- tetragonal CdSnSTe (No. 123): DFT (PBE) conventional cell volume (Z = 1) 108.6 Å³, volume per atom 27.16 Å³
- tetragonal Ba4Zr2SnPbO12 (No. 139): SevenNet-0 (machine-learned potential) conventional cell volume 618.3 Å³, number of formula units Z 2
- rhombohedral Ag2TeBr6 (No. 148): HSE06+D3(BJ) conventional cell volume (hexagonal axes, 27 atoms) 758.3 Å³
- CaCu2O4 (I41/amd): DFT (r2SCAN) conventional cell volume 348.3 Å³, number of formula units Z 4
- hexagonal EuNi9As5 (No. 194): PBE+U conventional cell volume (Z = 2) 439.8 Å³
- KLiMgS2 (I-4m2): DFT (PBEsol) conventional cell volume (10 atoms) 216.7 Å³, volume per atom 21.67 Å³
- orthorhombic Y2RhAuAl4 (No. 38): AM05 conventional cell volume (Z = 2) 299.6 Å³, volume per atom 18.72 Å³
- hexagonal Ru3Ga (No. 194): PET-OMAD-S (machine-learned potential) conventional cell volume (Z = 2) 107.9 Å³, volume per atom 13.49 Å³